With r2SCAN meta-GGA, we obtain for PuFe2GeC (Cmcm) a product of resistivity and electron mean free path along the least favourable axis of 78.6 ×10⁻¹⁶ Ω m².
With r2SCAN meta-GGA, we obtain for Mn3Ge2 (R-3m) a product of resistivity and electron mean free path along the least favourable axis of 36.2 ×10⁻¹⁶ Ω m².
Calculations on Sc4IrGa3 (Pmm2) with r2SCAN meta-GGA yield a product of resistivity and electron mean free path along the least favourable axis of 69.3 ×10⁻¹⁶ Ω m².
With r2SCAN meta-GGA, we obtain for ε-Cu3Sn (Pmmn) a product of resistivity and electron mean free path along the least favourable axis of 10.6 ×10⁻¹⁶ Ω m².
Calculations on Ca2Zn2Ga (C2/c) with r2SCAN meta-GGA yield a product of resistivity and electron mean free path along the least favourable axis of 28.8 ×10⁻¹⁶ Ω m².
With r2SCAN meta-GGA, we obtain for TiTaPt2 (P4/mmm) a product of resistivity and electron mean free path along the least favourable axis of 10.3 ×10⁻¹⁶ Ω m².
With r2SCAN+rVV10, we obtain for La2MgSb2 (P4/mbm) a product of resistivity and electron mean free path along the least favourable axis of 117 ×10⁻¹⁶ Ω m².
Calculations on NbFe5Al4 (P4/mmm) with r2SCAN meta-GGA yield a product of resistivity and electron mean free path along the least favourable axis of 42.0 ×10⁻¹⁶ Ω m².
With r2SCAN meta-GGA, we obtain for Ta3RuPt2 (Pmma) a product of resistivity and electron mean free path along the least favourable axis of 16.0 ×10⁻¹⁶ Ω m².
Calculations on Sc2CoRh (P4/mmm) with r2SCAN meta-GGA yield a product of resistivity and electron mean free path along the least favourable axis of 19.4 ×10⁻¹⁶ Ω m² and a current spin polarisation P of 12 %.
With r2SCAN meta-GGA, we obtain for LaIr4Ga (P6/mmm) a product of resistivity and electron mean free path along the least favourable axis of 19.1 ×10⁻¹⁶ Ω m².
Calculations on LaRu2AsN (Cmcm) with r2SCAN meta-GGA yield a product of resistivity and electron mean free path along the least favourable axis of 25.5 ×10⁻¹⁶ Ω m².
With r2SCAN meta-GGA, we obtain for ScNb2Ru5B2 (Cmmm) a product of resistivity and electron mean free path along the least favourable axis of 33.8 ×10⁻¹⁶ Ω m².
With r2SCAN meta-GGA, we obtain for MgZnAl2 (I4/mmm) a product of resistivity and electron mean free path along the least favourable axis of 7.84 ×10⁻¹⁶ Ω m².
Calculations on HfZr4O (C2/c) with r2SCAN meta-GGA yield a product of resistivity and electron mean free path along the least favourable axis of 41.7 ×10⁻¹⁶ Ω m².
Calculations on SrLa2Rh4As4 (Pmmm) with r2SCAN meta-GGA yield a product of resistivity and electron mean free path along the least favourable axis of 53.3 ×10⁻¹⁶ Ω m².
Calculations on SrBiMn2O6 (I4mm) with r2SCAN+U yield a product of resistivity and electron mean free path along the least favourable axis of 32.2 ×10⁻¹⁶ Ω m² and a current spin polarisation P of 100 %.
Calculations on YMg5Rh2 (Immm) with r2SCAN meta-GGA yield a product of resistivity and electron mean free path along the least favourable axis of 19.6 ×10⁻¹⁶ Ω m².
Calculations on Ca2RhHfO6 (P21/c) with r2SCAN meta-GGA yield a product of resistivity and electron mean free path along the least favourable axis of 517 ×10⁻¹⁶ Ω m² and a current spin polarisation P of -100 %.
Calculations on VFeNi2 (P4/mmm) with r2SCAN meta-GGA yield a product of resistivity and electron mean free path along the least favourable axis of 17.0 ×10⁻¹⁶ Ω m² and a current spin polarisation P of -26 %.
With r2SCAN meta-GGA, we obtain for NiIrSn2 (P-3m1) a product of resistivity and electron mean free path along the least favourable axis of 15.6 ×10⁻¹⁶ Ω m².
Calculations on FeCo2Zn (P4/mmm) with r2SCAN meta-GGA yield a product of resistivity and electron mean free path along the least favourable axis of 36.9 ×10⁻¹⁶ Ω m².
With r2SCAN meta-GGA, we obtain for Hf3Fe2Pd2As4 (Pm) a product of resistivity and electron mean free path along the least favourable axis of 184 ×10⁻¹⁶ Ω m² and a current spin polarisation P of -27 %.
With r2SCAN meta-GGA, we obtain for La2Ag4Zn3In (P-4m2) a product of resistivity and electron mean free path along the least favourable axis of 17.8 ×10⁻¹⁶ Ω m².